Calculated properties

silver indium sulfide (P3m1) | r²SCAN+rVV10 | mean Bader charge (Ag) 0.42 e | mean Bader charge (In) 1.29 e | mean Bader charge (S) -0.86 e
ZnAgMg<sub>3</sub> (Cmcm) | r2SCAN meta-GGA | mean Bader charge (Mg) 1.24 e | mean Bader charge (Ag) -2.12 e | mean Bader charge (Zn) -1.61 e
ScSr<sub>3</sub>Sb<sub>3</sub> (P2<sub>1</sub>/c) | r²SCAN+rVV10 | mean Bader charge (Sr) 1.42 e | mean Bader charge (Sc) 1.48 e | mean Bader charge (Sb) -1.91 e
ZnSc<sub>2</sub>YO (P4/mmm) | r2SCAN meta-GGA | mean Bader charge (Y) 1.41 e | mean Bader charge (Sc) 1.28 e | mean Bader charge (Zn) -2.35 e | mean Bader charge (O) -1.61 e
Ba<sub>5</sub>P<sub>5</sub>Br<sub>3</sub> (C2/m) | r²SCAN+rVV10 | mean Bader charge (Ba) 1.41 e | mean Bader charge (P) -0.92 e | mean Bader charge (Br) -0.82 e
C<sub>12</sub>H<sub>10</sub>O<sub>16</sub>Tb<sub>2</sub> (P-1) | r²SCAN+rVV10 | mean Bader charge (Tb) 2.35 e | mean Bader charge (H) 0.53 e | mean Bader charge (C) 0.87 e | mean Bader charge (O) -1.28 e
GaSc (I4<sub>1</sub>/amd) | r2SCAN meta-GGA | mean Bader charge (Sc) 1.51 e | mean Bader charge (Ga) -1.51 e
Pu<sub>2</sub>IBr<sub>3</sub> (C2/m) | r²SCAN+rVV10 | mean Bader charge (Pu) 1.42 e | mean Bader charge (I) -0.67 e | mean Bader charge (Br) -0.73 e
Cu<sub>4</sub>MgCa (F-43m) | r2SCAN meta-GGA | mean Bader charge (Ca) 1.29 e | mean Bader charge (Mg) 1.47 e | mean Bader charge (Cu) -0.69 e
Sn<sub>2</sub>IrLa<sub>4</sub> (C2/m) | r2SCAN meta-GGA | mean Bader charge (La) 1.28 e | mean Bader charge (Ir) -2.13 e | mean Bader charge (Sn) -1.49 e
ZrTeSeS (P21/m) | r²SCAN+rVV10 | mean Bader charge (Zr) 2.00 e | mean Bader charge (Te) -0.15 e | mean Bader charge (Se) -0.69 e | mean Bader charge (S) -1.15 e
KMnBr4 (P-1) | r²SCAN+U+rVV10 | mean Bader charge (K) 0.86 e | mean Bader charge (Mn) 1.43 e | mean Bader charge (Br) -0.57 e
Sc2Ni2Sn (P4/mbm) | r2SCAN meta-GGA | mean Bader charge (Sc) 1.52 e | mean Bader charge (Ni) -1.15 e | mean Bader charge (Sn) -0.73 e
Tc<sub>2</sub>LiNa<sub>3</sub>O<sub>6</sub> (C2/m) | r2SCAN meta-GGA | mean Bader charge (Na) 0.87 e | mean Bader charge (Li) 0.90 e | mean Bader charge (Tc) 2.03 e | mean Bader charge (O) -1.26 e
URb<sub>2</sub>BrCl<sub>6</sub> (P1) | r²SCAN+U | mean Bader charge (Rb) 0.89 e | mean Bader charge (U) 2.53 e | mean Bader charge (Br) -0.81 e | mean Bader charge (Cl) -0.58 e
La3Mg2Ga (P-3m1) | r2SCAN meta-GGA | mean Bader charge (La) 0.83 e | mean Bader charge (Mg) -0.41 e | mean Bader charge (Ga) -1.67 e